Calculated properties

r2SCAN gives tetragonal Zn2Pt4ZrHf (space group P4/mmm, tetragonal) a worst-axis ρ0λ of 81.2 ×10⁻¹⁶ Ω m².
HSE06 + spin-orbit coupling gives electrons in BaGa2O4 (space group Cmc21) a S at carrier concentration 1e+18 cm⁻³ and T = 600 K of -457 μV/K, a S at carrier concentration 1e+19 cm⁻³ and T = 600 K of -263 μV/K and a S at carrier concentration 1e+20 cm⁻³ and T = 600 K of -99 μV/K.
r²SCAN+U+rVV10 predicts that MgV6O5F19 (space group P1) has a first-order pressure coefficient of the electronic gap of -12.7 meV/GPa, a computed band gap volume deformation potential of 0.41 eV, a computed aV (lowest direct gap) of 0.40 eV, a relative change in magnetic moment per unit volumetric strain, (dM/M)/(dV/V) of 0.03 and a modulus of hydrostatic compression of 32.5 GPa.
r2SCAN predicts that hexagonal TaTi2B6 (space group P6/mmm, hexagonal) (plane: (0 0 1), along: 1 0 0) has an ideal shear strength on the (001) plane along the a axis of 44.4 GPa and a shear strain corresponding to the ideal shear strength of 30 %.
r2SCAN predicts that cubic Ga2Ti3N (space group P4_132, cubic) has a computed bandgap of 0.00 eV.
GW (G0W0 from r²SCAN) gives C10H12N2 (space group Cc) (at 2 GPa) a computed smallest direct gap of 4.944 eV.
r²SCAN+rVV10 predicts that BAs(110) [F-43m] covered by LaZn(110) [Pm-3m] has a shortest distance across the interface of 2.24 Å and an interfacial dipole energy of -1.92 eV.
DD-RSH-CAM predicts that gallium substituting for germanium in orthorhombic germanium monoselenide has a donor level (1+/0) above Ev of 0.43 eV, a donor level (1+/0) below Ec of 0.92 eV, an acceptor level (0/1-) above Ev of 0.49 eV and an acceptor level (0/1-) below Ec of 0.86 eV.
PBEsol predicts that rhombohedral Na3Rb2CsSb2 (space group R-3m, rhombohedral) (remark: doubtful) has a harmonic average of the effective mass of holes over crystal directions of 0.972 mₑ.
r2SCAN gives tetragonal Co7CaSi3 (space group I4/mmm, tetragonal) a compression modulus of 149 GPa.
PBEsol gives tetragonal BiNa2H (space group I4mm, tetragonal) a computed bandgap of 0.34 eV.
r²SCAN+rVV10 predicts that monoclinic Zn2HgTe3 (space group Cc, monoclinic) has a cell volume per atom of 30.1 Å^3/atom.